trigonal FeGdPoO6 (P-31c, no. 163)
functional: r2SCAN+U
energy of formation: -1.9 eV/atom

tetragonal RuCaSb (P4/nmm, no. 129)
functional: r2SCAN
energy of formation: -0.6 eV/atom

hexagonal ZnNb5 (P-62m, no. 189)
functional: rVV10
remark: doubtful: it includes the strain energy of another functional's geometry
energy of formation: 0.2 eV/atom

rhombohedral TiLi6I8 (R-3m, no. 166)
functional: r2SCAN+U+rVV10
energy of formation: -1.3 eV/atom

monoclinic La3Ge3Cl2 (C2/m, no. 12)
functional: r2SCAN+rVV10
energy of formation: -1.6 eV/atom

cubic GaRhRuNb (F-43m, no. 216)
functional: MS0
energy of formation: -0.5 eV/atom

γ-TaNO
functional: r2SCAN
energy of formation: -2.1 eV/atom

monoclinic ZrRbCl5 (C2/c, no. 15)
functional: r2SCAN+rVV10
energy of formation: -2.2 eV/atom